Simulation summary

Compound	Symmetry	Functional	Result
Ba-Sr-Ga compound Ba3Sr3Ga4	Amm2	DFT-r2SCAN	cell volume V 741.0 Å³; number of atoms in the cell 20
Al2Tl2SSe3	P3m1	PBE+D3(BJ)	cell volume V 209.3 Å³; number of formula units Z 1
Hf6AlAs2 (hafnium aluminum arsenide)	P-62m	SevenNet-l3i5 (machine-learned potential)	cell volume V 178.6 Å³; number of atoms in the cell 9
Li2TlCrBr6 (lithium thallium chromium bromide)	R3	r²SCAN+U+rVV10	cell volume V (hexagonal axes) 795.3 Å³; number of formula units Z 3; volume per atom 26.51 Å³
normal spinel magnesium orthostannate	-	r²SCAN+D3(BJ)-ATM	cell volume V 625.4 Å³; number of atoms in the cell 56; volume per atom 11.17 Å³
Al2Cu2PtIrZr2	P-4m2	DFT-r2SCAN	cell volume V (Z = 1) 125.8 Å³; volume per atom 15.72 Å³
PdGaAl	F-43m	DFT-HSE06	cell volume V (12 atoms) 206.5 Å³
Ca-Ce-Sn compound Ca3Ce3Sn2	Pmmm	DFT-PBEsol	cell volume V 223.1 Å³; number of atoms in the cell 8
ZrAsP	P4/nmm	DFT (LDA)	cell volume V (6 atoms) 101.6 Å³
A15 Mo3Ga	Pm-3n	optB86b-vdW	cell volume V 120.6 Å³; number of atoms in the cell 8; volume per atom 15.07 Å³
Co	Im-3m	SevenNet-l3i5 (machine-learned potential)	cell volume V (2 atoms) 21.97 Å³; volume per atom 10.99 Å³
Cs2TlSb3	R3m	DFT-PBEsol	cell volume V (hexagonal axes, 18 atoms) 682.7 Å³
KAg3S2 (potassium silver sulfide)	P-3m1	DFT-r2SCAN	cell volume V 164.6 Å³; number of atoms in the cell 6
Mg2Ta2Sc	I4/mmm	optPBE-vdW	cell volume V 202.1 Å³; number of atoms in the cell 10; volume per atom 20.21 Å³
TiSiN2F	R3m	r²SCAN+rVV10	cell volume V (hexagonal axes, 15 atoms) 161.7 Å³
MgPd4Zn2Ga	P4/mmm	DFT-r2SCAN	cell volume V (8 atoms) 115.7 Å³
potassium monoferrite (KFeO2)	P4_12_12	r²SCAN+U	cell volume V (Z = 4) 258.6 Å³
CoCs4S2I2	Immm	r²SCAN+rVV10	cell volume V (36 atoms) 1462 Å³
Ga2LuAlO6	R3	SevenNet-0 (machine-learned potential)	cell volume V (hexagonal axes, Z = 3) 314.5 Å³
Ca2Sr2P2S	I4/mmm	DFT-r2SCAN	cell volume V (14 atoms) 408.0 Å³
HfTaB2	Amm2	DFT-r2SCAN	cell volume V (Z = 2) 96.00 Å³
delafossite CuInO2	-	MACE-MPA-0 (machine-learned potential)	cell volume V (hexagonal axes) 172.8 Å³; number of formula units Z 3
indium monophosphide (InP)	P4_2/mnm	DFT-PBEsol	cell volume V (Z = 4) 214.4 Å³; volume per atom 26.80 Å³
YPtBi	P42/mmc	DFT-PBEsol	cell volume V 152.4 Å³; number of formula units Z 2; volume per atom 25.40 Å³